First-principles data

G₀W₀@r²SCAN, with spin-orbit coupling where it matters, at 300 K gives lithium niobate-type magnesium metagermanate a hole DOS effective mass (G0W0) of 6.08 mₑ.
G₀W₀@r²SCAN, with spin-orbit coupling where it matters, at 300 K gives Ca3MgGe2Te2O14 (C2/m) (start: r²SCAN, carriers: holes) a hole DOS effective mass (G0W0) of 2.80 mₑ.